Calculated properties

| Formula | Space group | Method | Result |
|---|---|---|---|
| monoclinic MgZn3O4 | Pc, No. 7 | PBEsol | cell volume 189.7 Å³; number of formula units Z 2 |
| orthorhombic MgZn2O3 | Imm2, No. 44 | MACE-MPA-0+D3(BJ) (machine-learned potential) | cell volume 144.4 Å³; number of formula units Z 2; volume per atom 12.04 Å³ |
| ScCoTiSi2 | C2/m | r2SCAN | cell volume (20 atoms) 295.5 Å³ |
| monoclinic TbP5O14 | P21/c, No. 14 | r2SCAN | cell volume (Z = 4) 999.2 Å³ |
| Cs2KNpF6 | R-3m | r2SCAN | cell volume (hexagonal axes, 30 atoms) 684.3 Å³ |
| fluorite titanium dioxide | - | LDA | cell volume (Z = 4) 106.8 Å³; volume per atom 8.896 Å³ |
| LuAlO3 | R3m | PBE | cell volume (hexagonal axes, Z = 3) 175.0 Å³ |
| monoclinic PtPdNi2Ge4 | Pm, No. 6 | PET-OMat-S (machine-learned potential) | cell volume (8 atoms) 122.7 Å³ |
| orthorhombic NbPd2 | Immm, No. 71 | r2SCAN | cell volume (6 atoms) 93.45 Å³ |
| Rb2Cs2Au8AsP3 | C222 | PET-OMAD-S (machine-learned potential) | cell volume 1008 Å³; number of atoms in the cell 32 |
| rhombohedral LaPd4Al3 | R-3m, No. 166 | LDA | cell volume (hexagonal axes, Z = 3) 406.3 Å³ |
| InPd | P63/mmc | optB88-vdW | cell volume 83.34 Å³; number of atoms in the cell 4; volume per atom 20.84 Å³ |
| tetragonal NbSi2C3 | I-4m2, No. 119 | SevenNet-l3i5 (machine-learned potential) | cell volume (12 atoms) 139.0 Å³ |
| trigonal InPb2 | P-3m1, No. 164 | r2SCAN | cell volume (Z = 1) 89.04 Å³; volume per atom 29.68 Å³ |
| orthorhombic ZrPt4HgAu3 | Fmm2, No. 42 | MACE-MPA-0 (machine-learned potential) | cell volume 623.7 Å³; number of formula units Z 4; volume per atom 17.32 Å³ |
| orthorhombic Al4HfTiO10 | Amm2, No. 38 | MACE-MPA-0 (machine-learned potential) | cell volume 347.8 Å³; number of atoms in the cell 32 |
| orthorhombic BaPbTi2O6 | Pmm2, No. 25 | r2SCAN | cell volume 128.6 Å³; number of formula units Z 1 |
| trigonal ZnIrBr6 | P-3, No. 147 | r2SCAN | cell volume (Z = 3) 638.6 Å³ |
| monoclinic K4NiPdS4 | C2/m, No. 12 | HSE06 | cell volume (20 atoms) 473.4 Å³; volume per atom 23.67 Å³ |
| orthorhombic TaVN2 | Pmm2, No. 25 | PBE | cell volume (Z = 1) 39.51 Å³; volume per atom 9.877 Å³ |
| AlNSCl3 | P21/c | r2SCAN+rVV10 | cell volume (24 atoms) 563.5 Å³; volume per atom 23.48 Å³ |
| trigonal Ta2N (ditantalum nitride) | P-31m, No. 162 | PBEsol | cell volume (9 atoms) 117.9 Å³ |
| GeIrF6 | R-3 | SevenNet-l3i5 (machine-learned potential) | cell volume (hexagonal axes, Z = 3) 371.9 Å³ |
| cubic CoMn | Pm-3m, No. 221 | r2SCAN | cell volume (Z = 1) 22.93 Å³; volume per atom 11.47 Å³ |
| cubic Ce3Be3Al2O12 | Ia-3d, No. 230 | r2SCAN | cell volume (Z = 8) 1642 Å³ |
| orthorhombic HgZn3Se2Te2 | Pmm2, No. 25 | optB88-vdW | cell volume 230.8 Å³; number of atoms in the cell 8; volume per atom 28.85 Å³ |
| cubic LiCaIn2 | F-43m, No. 216 | PBEsol | cell volume (Z = 4) 370.9 Å³ |
| trigonal SiC2 (silicon dicarbide) | P-3m1, No. 164 | PBEsol | cell volume 54.54 Å³; number of formula units Z 2 |
| tetragonal Cu4ScTe4 | I-42m, No. 121 | r2SCAN | cell volume (Z = 2) 439.4 Å³ |
| cubic Pt2Si (diplatinum silicide) | Fm-3m, No. 225 | PBE | cell volume 189.1 Å³; number of atoms in the cell 12 |
| Ce(PO4)Cl | C2/m | r2SCAN | cell volume (28 atoms) 425.3 Å³; volume per atom 15.19 Å³ |
| monoclinic ZrTiTe6 | Pm, No. 6 | r2SCAN+rVV10 | cell volume 227.4 Å³; number of atoms in the cell 8; volume per atom 28.43 Å³ |